Calculated properties

Q: What does DFT (r2SCAN) give for SrMgS<sub>2</sub>O<sub>8</sub> [R-3]?
A: The formation energy from the elements is -2.3 eV atom⁻¹.

Task: estimate the rMS-RPBEl result for MgHg<sub>2</sub>O<sub>3</sub> [Cmc2<sub>1</sub>].
Answer: formation energy from the elements -0.8 eV atom⁻¹

Q: What does DFT-LDA give for SnAuSb [F-43m]?
A: The formation energy from the elements is -0.1 eV atom⁻¹.

Task: estimate the DFT (r2SCAN) result for NiCo<sub>2</sub>La<sub>5</sub> [I4/mcm].
Answer: formation energy from the elements 0.0 eV atom⁻¹

Task: estimate the DFT (PBEsol) result for Nb<sub>2</sub>CoBa<sub>3</sub>O<sub>9</sub> [P-3m1].
Answer: formation energy from the elements -2.8 eV atom⁻¹

Q: What does r2SCAN+U give for W<sub>4</sub>ScO<sub>12</sub> [C2/m]?
A: The formation energy from the elements is -2.3 eV atom⁻¹.

Q: What does r2SCAN+U give for W<sub>2</sub>MnLi<sub>2</sub>O<sub>8</sub> [P-1]?
A: The formation energy from the elements is -2.3 eV atom⁻¹.

Q: What does DFT (r2SCAN) give for HfZr2B6 [P6/mmm]?
A: The formation energy from the elements is -1.1 eV atom⁻¹.

Q: What does SevenNet-0 (machine-learned potential) give for GaBiN [R-3m] (remark: doubtful: it includes the strain energy of another functional's geometry)?
A: The formation energy from the elements is 0.0 eV atom⁻¹.

Task: estimate the r2SCAN+rVV10 result for CaAsS<sub>3</sub> [C2/m].
Answer: formation energy from the elements -1.0 eV atom⁻¹

Q: What does DFT (r2SCAN) give for Pt<sub>5</sub>IrTi<sub>6</sub> [C2/m]?
A: The formation energy from the elements is -1.0 eV atom⁻¹.

Task: estimate the DFT (r2SCAN) result for PdNiLa<sub>2</sub> [P2<sub>1</sub>/m].
Answer: formation energy from the elements -0.5 eV atom⁻¹

Q: What does DFT (r2SCAN) give for Ag<sub>8</sub>Cu [C2/m]?
A: The formation energy from the elements is 0.0 eV atom⁻¹.

Task: estimate the r2SCAN+rVV10 result for Rh<sub>2</sub>AgTe<sub>4</sub> [Fd-3m].
Answer: formation energy from the elements -0.4 eV atom⁻¹

Q: What does r2SCAN+rVV10 give for Ca<sub>3</sub>Tl<sub>5</sub>Br<sub>12</sub> [P-62m]?
A: The formation energy from the elements is -1.5 eV atom⁻¹.

Task: estimate the DFT (PBEsol) result for CaCu5-type Co<sub>5</sub>La.
Answer: formation energy from the elements 0.0 eV atom⁻¹